Calculated properties

Sr2GeF8 (space group C2/m, no. 12) by PBEsol → V/N 14.8 A^3/atom
NiPuCl6 (space group C2/m, no. 12) by r2SCAN+U+rVV10 → net spin moment 0.00 μ_B/atom
Ga5AlP2As4 (space group R3), +3.6% uniaxial strain along [1-100], other dimensions held by DD-r2SCANH → calculated minimum direct energy gap 1.387 eV
MnHfN2 (space group I41/amd) by r2SCAN+U → calculated minimum vertical gap between the valence and conduction bands 1.04 eV